First-principles data

Q: What does r2SCAN+D4 give for AuTeBr8 (P-1, triclinic)?
A: The energy required to release solid Br is 0.00 eV/atom and the first-step mass loss due to Br release is 8.3 %.